Crystal, Symmetry, Method, Result
barium lanthanum scandium oxide (BaLa2Sc2O7), P42/mnm, r²SCAN + SOC, spin-orbit-induced spin splitting in the valence band 0.00 meV; valence-band spin-splitting strength αv 0.00 eV Å; spin-splitting energy ΔE (CB) 0.00 meV; spin-splitting coefficient α for conduction electrons 0.00 eV Å
Al3BC3, P63/mmc, r²SCAN + SOC, spin-orbit-induced spin splitting in the valence band 0.00 meV; valence-band spin-splitting strength αv 0.00 eV Å; spin-splitting energy ΔE (CB) 0.00 meV; spin-splitting coefficient α for conduction electrons 0.00 eV Å
strontium copper sulfide (SrCu2S2), I41/amd, r²SCAN + SOC, spin-orbit-induced spin splitting in the valence band 0.00 meV; valence-band spin-splitting strength αv 0.00 eV Å; spin-splitting energy ΔE (CB) 0.00 meV; spin-splitting coefficient α for conduction electrons 0.00 eV Å
sodium barium lead oxide (Na2BaPbO4), I-42m, r²SCAN + SOC, spin-orbit-induced spin splitting in the valence band 28 meV; valence-band spin-splitting strength αv 0.13 eV Å; spin-splitting energy ΔE (CB) 0.00 meV
BaMg2As2, Pnma, r²SCAN + SOC, spin-orbit-induced spin splitting in the valence band 0.00 meV; valence-band spin-splitting strength αv 0.00 eV Å; spin-splitting energy ΔE (CB) 0.00 meV; spin-splitting coefficient α for conduction electrons 0.00 eV Å
rubidium lead zirconium oxide (Rb2PbZr3O8), R3m, r²SCAN + SOC, spin-orbit-induced spin splitting in the valence band 4 meV; spin-splitting energy ΔE (CB) 5 meV; spin-splitting coefficient α for conduction electrons 0.17 eV Å
Y2Ag2TeSe3, Cm, r²SCAN + SOC, spin-orbit-induced spin splitting in the valence band 0.00 meV; valence-band spin-splitting strength αv 0.11 eV Å; spin-splitting energy ΔE (CB) 0.00 meV; spin-splitting coefficient α for conduction electrons 0.06 eV Å
sodium magnesium bismuth arsenide (Na2Mg2BiAs), P4mm, r²SCAN + SOC, spin-orbit-induced spin splitting in the valence band 0.00 meV; spin-splitting energy ΔE (CB) 31 meV; spin-splitting coefficient α for conduction electrons 1.1 eV Å